Calculations on orthorhombic HgAg$_{2}$SiSe$_{2}$S$_{2}$ (Fmm2) with DFT (r2SCAN) yield a C$_{V}$,m at 50 K of 82.4 J/(mol K), a C$_{V}$,m at 100 K of 129.6 J/(mol K), a C$_{V}$,m at 200 K of 169.6 J/(mol K), a C$_{V}$,m at 298 K of 184.0 J/(mol K), a C$_{V}$,m at 600 K of 195.2 J/(mol K) and a C$_{V}$,m at 1000 K of 197.6 J/(mol K).
Calculations on trigonal SnBiSbO$_{6}$ (P$\bar{3}$1c) with DFT (r2SCAN) yield a C$_{V}$,m at 50 K of 33.3 J/(mol K), a C$_{V}$,m at 100 K of 73.8 J/(mol K), a C$_{V}$,m at 200 K of 136.8 J/(mol K), a C$_{V}$,m at 298 K of 171.9 J/(mol K), a C$_{V}$,m at 600 K of 208.8 J/(mol K) and a C$_{V}$,m at 1000 K of 218.7 J/(mol K).
Calculations on thorianite (ThO$_{2}$) with DFT (r2SCAN) yield a C$_{V}$,m at 50 K of 10.8 J/(mol K), a C$_{V}$,m at 100 K of 27.3 J/(mol K), a C$_{V}$,m at 200 K of 50.7 J/(mol K), a C$_{V}$,m at 298 K of 61.5 J/(mol K), a C$_{V}$,m at 600 K of 71.1 J/(mol K) and a C$_{V}$,m at 1000 K of 73.5 J/(mol K). When it is measured, the heat capacity is 61.74 J/(mol K) (298.15 K).
Calculations on triclinic UH12C8O6 (P-1) with r2SCAN+rVV10 yield a C$_{V}$,m at 50 K of 54 J/(mol K), a C$_{V}$,m at 100 K of 124 J/(mol K), a C$_{V}$,m at 200 K of 200 J/(mol K), a C$_{V}$,m at 298 K of 262 J/(mol K), a C$_{V}$,m at 600 K of 418 J/(mol K) and a C$_{V}$,m at 1000 K of 526 J/(mol K).
Calculations on pyrite-type ZnSe$_{2}$ (Pa$\bar{3}$) with DFT (r2SCAN) yield a C$_{V}$,m at 50 K of 30.0 J/(mol K), a C$_{V}$,m at 100 K of 54.9 J/(mol K), a C$_{V}$,m at 200 K of 68.4 J/(mol K), a C$_{V}$,m at 298 K of 71.7 J/(mol K), a C$_{V}$,m at 600 K of 74.1 J/(mol K) and a C$_{V}$,m at 1000 K of 74.7 J/(mol K).
Calculations on rhombohedral Al$_{3}$Dy (R$\bar{3}$m) with DFT (r2SCAN) yield a C$_{V}$,m at 50 K of 17.6 J/(mol K), a C$_{V}$,m at 100 K of 50.4 J/(mol K), a C$_{V}$,m at 200 K of 81.6 J/(mol K), a C$_{V}$,m at 298 K of 90.8 J/(mol K), a C$_{V}$,m at 600 K of 97.6 J/(mol K) and a C$_{V}$,m at 1000 K of 98.8 J/(mol K).
With DFT (r2SCAN), we obtain for tetragonal AlBaGeF (P4/nmm) a C$_{V}$,m at 50 K of 27.2 J/(mol K), a C$_{V}$,m at 100 K of 59.6 J/(mol K), a C$_{V}$,m at 200 K of 85.6 J/(mol K), a C$_{V}$,m at 298 K of 92.8 J/(mol K), a C$_{V}$,m at 600 K of 98.0 J/(mol K) and a C$_{V}$,m at 1000 K of 99.2 J/(mol K).
Calculations on PbSnTe2 (R3m) with r2SCAN+rVV10 yield a C$_{V}$,m at 50 K of 66.4 J/(mol K), a C$_{V}$,m at 100 K of 88.8 J/(mol K), a C$_{V}$,m at 200 K of 96.8 J/(mol K), a C$_{V}$,m at 298 K of 98.4 J/(mol K), a C$_{V}$,m at 600 K of 99.6 J/(mol K) and a C$_{V}$,m at 1000 K of 99.6 J/(mol K).
Calculations on rhombohedral BiRbF$_{6}$ (R$\bar{3}$) with DFT (r2SCAN) yield a C$_{V}$,m at 50 K of 65.6 J/(mol K), a C$_{V}$,m at 100 K of 110.4 J/(mol K), a C$_{V}$,m at 200 K of 152.8 J/(mol K), a C$_{V}$,m at 298 K of 172.8 J/(mol K), a C$_{V}$,m at 600 K of 191.2 J/(mol K) and a C$_{V}$,m at 1000 K of 196.8 J/(mol K).
With r2SCAN+rVV10, we obtain for Tl2HfSe3 (P21/m) a C$_{V}$,m at 50 K of 82.8 J/(mol K), a C$_{V}$,m at 100 K of 122.4 J/(mol K), a C$_{V}$,m at 200 K of 141.6 J/(mol K), a C$_{V}$,m at 298 K of 145.8 J/(mol K), a C$_{V}$,m at 600 K of 148.8 J/(mol K) and a C$_{V}$,m at 1000 K of 149.4 J/(mol K).
Calculations on stannite Cu2HgSiTe4 (I-42m) with r2SCAN+rVV10 yield a C$_{V}$,m at 50 K of 88.0 J/(mol K), a C$_{V}$,m at 100 K of 144.8 J/(mol K), a C$_{V}$,m at 200 K of 180.0 J/(mol K), a C$_{V}$,m at 298 K of 189.6 J/(mol K), a C$_{V}$,m at 600 K of 196.8 J/(mol K) and a C$_{V}$,m at 1000 K of 198.4 J/(mol K).
With DFT (r2SCAN), we obtain for trigonal Ru$_{2}$SrO$_{6}$ (P$\bar{3}$1m) a C$_{V}$,m at 50 K of 28.8 J/(mol K), a C$_{V}$,m at 100 K of 70.2 J/(mol K), a C$_{V}$,m at 200 K of 134.1 J/(mol K), a C$_{V}$,m at 298 K of 170.1 J/(mol K), a C$_{V}$,m at 600 K of 207.9 J/(mol K) and a C$_{V}$,m at 1000 K of 217.8 J/(mol K).